Calculated properties

r2SCAN predicts that W2VReS8 (space group Imm2, #44) (remark: doubtful: it includes the strain energy of another functional's geometry) has a ΔE$_{f}$ of -0.89 eV/atom. r2SCAN predicts that Al$_{11}$O$_{15}$N (space group #1) (remark: signs depend on the cell's orientation) has an electro-optic tensor element r$_{42}$ of -0.03 pm/V, an electro-optic tensor element r$_{11}$ of 0.03 pm/V, an electro-optic tensor element r$_{32}$ of 0.03 pm/V, an electro-optic tensor element r$_{62}$ of -0.03 pm/V, an electro-optic tensor element r$_{21}$ of -0.02 pm/V and an electro-optic tensor element r$_{53}$ of 0.02 pm/V. r2SCAN gives FrAcO$_{2}$ (space group #194) a principal component of the electric field gradient at the francium site of -40.5 ×10²¹ V/m², a Fr quadrupolar asymmetry parameter η$_{Q}$ of 0.00, a principal component of the electric field gradient at the actinium site of 49.0 ×10²¹ V/m², an Ac quadrupolar asymmetry parameter η$_{Q}$ of 0.00, a principal component of the electric field gradient at the oxygen site of 0.98 ×10²¹ V/m² and an O quadrupolar asymmetry parameter η$_{Q}$ of 0.00. r2SCAN predicts that the (01$\bar{1}$2) Li$_{2}$BaMg$_{2}$Si$_{2}$ surface (space group #166) (outermost layer a half-occupied layer of Ba, subsurface Li) has an average surface stress (f$_{xx}$ + f$_{yy}$)/2 (positive in tension) of 0.5 N/m. r²SCAN+U+rVV10 gives NiNb$_{2}$F$_{12}$ (space group #148) a cell volume per atom of 12.9 Å3/atom. r²SCAN+rVV10 predicts that AgTe$_{2}$ (space group #194) has a (ρλ)_max (worst transport axis) of 22.0 ×10⁻¹⁶ Ω m². r2SCAN predicts that Tl$_{2}$Ba$_{3}$PuO$_{9}$ (space group #164) has a hull distance of 32 meV per atom, an energy of cohesion of 4.87 eV/atom, a crystal density of 8.24 g cm⁻³ and a ΔE$_{f}$ with SOC of -2.276 eV/atom. r²SCAN+rVV10 predicts that BiInS$_{2}$ (space group #12) has a shortest In–S distance of 2.55 Å and a shortest Bi–S distance of 2.70 Å. r²SCAN+U gives MgV$_{4}$O$_{10}$ (space group #25) a Néel temperature of 4.4 K, a magnetic ordering temperature in the mean-field approximation of 44 K and a paramagnetic Curie–Weiss temperature of -52 K. r²SCAN+SOC gives CaCr$_{2}$As$_{2}$ (space group #139) an anisotropy constant K of 0.70 MJ/m³ and a MAE of 0.21 meV per magnetic atom. PBEsol gives Sc$_{2}$AlNbO$_{7}$ (space group #8) a median energy of optical excitations of 7.829 eV. r2SCAN gives Ti6Pd7Al16 (space group Fm-3m) a shortest Pd–Al distance of 2.48 Å and a shortest Ti–Al distance of 2.79 Å. EAM (force field) predicts that TaTiAl10 (space group R-3) (-0.5% biaxial strain in the (11-20) plane) (remark: doubtful: it relaxed to a cell whose proportions differ from the given one's by over 8%) has a strain energy per atom of 0.222 meV per atom and a direction-averaged in-plane stress σ$_{ip}$ (positive for tension) of -0.435 GPa. HSE06 predicts that LiLuCu$_{2}$F$_{8}$ (space group #97) has a magnitude of the largest Cu magnetic moment within atomic spheres of 0.82 μB. DD-RSH-CAM gives the Vac$_{\mathrm{O}}$ defect in Al$_{2}$Si$_{2}$O$_{7}$ (space group #15) (8f lattice site located at 0.21, 0.42, 0.11) (remark: further charges may be stable) a (0/2+) thermodynamic transition level above the valence band edge of 5.45 eV and a (0/2+) thermodynamic transition level below the conduction band edge of 4.25 eV. r2SCAN predicts that the (C$_{\mathrm{Si}}$ + Vac$_{\mathrm{Si}}$) complex in silicon-I has a (0/+) thermodynamic transition level above the valence band edge of 0.07 eV, a (-/0) thermodynamic transition level above the valence band edge of 0.40 eV and a (2-/-) thermodynamic transition level above the valence band edge of 0.78 eV.